Calculations on InGa2BSb4 in Pm (biaxial ε∥ = +3%, (001) plane) with r²SCAN yield a softest optical mode frequency at q = 0 (negative if unstable) of 41.28 cm^-1.
Calculations on B4P2AsSb in P3m1 with GGA-PBEsol yield a softest optical mode frequency at q = 0 (negative if unstable) of 90.68 cm^-1.
Calculations on Mg4ZnO5 in I4/mmm (-1.2% biaxial strain in the (001) plane) with GGA-PBEsol yield a softest optical mode frequency at q = 0 (negative if unstable) of 134.2 cm^-1, a direction-averaged lattice contribution to the thermal conductivity at 300 K of 22.89 W m⁻¹ K⁻¹, a 300 K lattice thermal conductivity (LTC) transverse to the c axis of 26.24 W m⁻¹ K⁻¹ and an isotropic average of the lattice thermal conductivity tensor at 300 K in the absence of isotopic disorder of 24.11 W m⁻¹ K⁻¹.
Calculations on the iron antimonide Fe2Sb3 in R-3c with GGA-PBEsol yield a softest optical mode frequency at q = 0 (negative if unstable) of 79.14 cm^-1.